Calculated properties

r²SCAN+rVV10 gives CCo6In2N (space group Fm-3m) a volume of the conventional unit cell (Z = 4) of 445.9 Å³.
PET-OMat-S (machine-learned potential) gives BiNaS2 (space group R-3m) a conventional cell volume (hexagonal axes, 12 atoms) of 292.9 Å³ and a volume per atom of 24.41 Å³.
r²SCAN gives Cu2O5S2Sc2Sr3 (space group I4/mmm) a cell volume (28 atoms) of 429.2 Å³.
MEAM (force field) predicts that PdTi (space group R-3m) has a unit cell volume (hexagonal axes) of 93.86 Å³ and a number of formula units Z of 3.